{"compound": "ScSrSi4N7", "space_group": "P63mc, hexagonal", "system": "V_{Si}⁰, lattice site 2a (0 0 0.45), μ_Si at the Si-rich limit", "method": "r²SCAN", "change in total magnetization [μB]": 0.0}